Task: estimate the the study of a defect in DD-RSH-CAM (with r2SCAN's lattice and size correction) result for interstitial H in Zn2GeO4 [P4122].
Answer: EC − ED of interstitial hydrogen (DD-RSH-CAM) 0.28 eV, EA − E_VBM of the defect (DD-RSH-CAM) 5.07 eV, deepest defect level from the nearest band edge (DD-RSH-CAM) 0.28 eV and DD-RSH-CAM formation energy of H_i⁺ at the VBM referenced to H₂ gas -2.60 eV